[HSE06] AgMgBeAlTe₄ (Pc, #7): unit cell volume (Z = 2) = 466.1 Å³
[r2SCAN+rVV10] Ac2Th (I4/mmm): unit cell volume = 236.6 Å³, number of formula units Z = 2